Computed values

Compound, Space group, Case, Functional, a-axis lattice thermal conductivity of a single 100 nm grain [W/m-K], Intragrain lattice thermal conductivity along b for a grain size of 100 nm [W/m-K], Lattice thermal conductivity along the c axis within a single 100 nm grain [W/m-K]
yttrium orthocobaltite, Pnma, absolute temperature 600 K, r²SCAN+U, 4.0, 4.0, 3.8